First-principles data

1. orthorhombic Y₃GaSi₃ (space group Imm2): r2SCAN meta-GGA phonon cutoff energy 50 meV
2. orthorhombic YGe₂ (space group Cmmm): r2SCAN meta-GGA phonon cutoff energy 30 meV
3. ThRh2 (space group P63/mmc): r2SCAN meta-GGA phonon cutoff energy 20 meV
4. tetragonal CaIn (space group I4/mmm): r2SCAN meta-GGA phonon cutoff energy 25 meV
5. B27-titanium monoboride: r2SCAN meta-GGA phonon cutoff energy 96 meV